{"compound": "CaPd4Sc3", "space_group": "P4/mmm", "method": "r2SCAN", "interband ε_2 at 3 eV": 4.8, "interband ε_2 at 5 eV": 12}
{"compound": "Al2O3–SiO2–MgO glass (39.9 mol% Al2O3, 43.4 mol% SiO2, 16.8 mol% MgO)", "method": "r2SCAN+rVV10", "remark": "a learned potential made the glass", "material density [g cm⁻³]": 2.816, "elastic modulus [GPa]": 112.213, "mean number of nearest neighbours around a cation": 4.345, "average distance between bonded atoms [Å]": 1.781, "formation energy [eV atom⁻¹]": -3.094}
{"compound": "RbBr6Cl", "space_group": "P1", "method": "r2SCAN + spin-orbit coupling", "valence-band spin-splitting energy [meV]": 71, "conduction-band spin splitting [meV]": 16}
{"compound": "AsGa3N2", "space_group": "I-4m2", "method": "PBEsol", "calculated bandgap [eV]": 0.00}
{"compound": "Cd3I2O12Pb2Se4", "space_group": "P2/c", "method": "r2SCAN", "m_h* (∥ b) [m_0]": 2.0, "hole effective mass at 3° from the normal to the bc plane [m_0]": 6.1, "hole effective mass at 3° from the c axis [m_0]": 16}
{"compound": "Cu3HfTe4(211) surface", "space_group": "P-43m", "method": "r2SCAN+rVV10", "surface energy σ [J m-2]": 0.67}
{"compound": "InScTe3", "space_group": "Cmc21", "system": "v_{Sc} defect", "method": "r2SCAN+rVV10 with HSE06 band edges", "remark": "further charges may be stable", "(+/−) transition level above the valence band [eV]": 0.25, "(+/−) transition level below the conduction band [eV]": 0.91, "(−/3−) transition level above the valence band [eV]": 0.46, "(−/3−) transition level below the conduction band [eV]": 0.70}
{"compound": "C12H17NO4", "space_group": "P-1", "method": "r2SCAN+rVV10", "effective mass of electrons at an angle of 19° to [110] [m_0]": 4.4, "effective mass of electrons at an angle of 15° to [1−10] [m_0]": 12, "effective mass of electrons at an angle of 4° to the normal of the ab plane [m_0]": 46}
{"compound": "γ-Cl2Pd", "space_group": "P21/c", "method": "r2SCAN+rVV10", "bulk modulus B_0 [GPa]": 28}
{"compound": "Ca4In2N", "space_group": "I41/amd", "method": "r2SCAN + spin-orbit coupling", "remark": "The undoped crystal's own electrons and holes change the coefficient by 10 μV/K or more up to 10²⁰ per cm³ at 300 K, up to 10²¹ at 600 K and up to 10²¹ at 900 K, and the second set's often at heavier doping and lower temperature too. Those values hang on the overlap, and on giving electrons and holes the same relaxation time. r2SCAN can close a real gap. HSE06 gives these bands no gap", "intrinsic carrier density at 300 K [per cm³]": 2.2e+21, "intrinsic carrier density at 600 K [per cm³]": 2.2e+21, "intrinsic carrier density at 900 K [per cm³]": 2.3e+21}
{"compound": "MnO6Sn2Zn", "space_group": "R3", "system": "T = 300 K", "method": "r2SCAN+U", "median free path of the heat carriers [nm]": 49, "κ-weighted median phonon speed [km s⁻¹]": 3.2, "median relaxation time of heat-carrying phonons [ps]": 12}
{"compound": "CoGaNd3S7", "space_group": "P63", "method": "r2SCAN", "formation energy from the elements [eV atom⁻¹]": -1.75}